TaPd$_3$Te (tantalum palladium telluride) (Amm2); GGA-PBEsol; magnetic moment 0.00 μB/atom
intermetallic LaCu$_2$GaAl (I$\bar{4}$m2); r²SCAN; average partial charge on lanthanum by Bader partitioning 1.53 e; average partial charge on copper by Bader partitioning -1.12 e; average partial charge on gallium by Bader partitioning -0.31 e; average partial charge on aluminum by Bader partitioning 1.02 e